Ti$_5$La$_4$Si$_4$O$_{22}$ (space group C2/m, no. 12), (201) surface / r2SCAN+U / anion-site hydrogen adsorption energy ΔE$_{ads}$ -0.08 eV